[r2SCAN] Ta6BCN (#149), dilute Cu impurity: E_sol(Cu) = 2.91 eV, enthalpy of solution of Cu at saturation = 3.07 eV, misfit volume of Cu = -2.5 Å³, solution enthalpy difference (at saturation minus from the element) = 0.15 eV
[r2SCAN] VCr4 (I4/m), dilute Cu solute: E_sol(Cu) = 0.81 eV, enthalpy of solution of Cu at saturation = 0.81 eV, misfit volume of Cu = 1.3 Å³, solution enthalpy difference (at saturation minus from the element) = 0.00 eV
[r2SCAN] MnFeCo2 (#123), dilute Cu impurity: E_sol(Cu) = 0.36 eV, enthalpy of solution of Cu at saturation = 0.36 eV, misfit volume of Cu = 5.2 Å³, solution enthalpy difference (at saturation minus from the element) = 0.00 eV